First-principles data

formula & space group & theory & ΔE for F2 release [eV per molecule] & weight fraction released as F2 in the first step [%] \\
\hline
rhombohedral cesium iron fluoride CsFeF6 & R-3, No. 148 & r²SCAN+U & 1.11 & 12.6 \\
RaFeF6 & C2/m & r²SCAN+U & 1.82 & 4.8 \\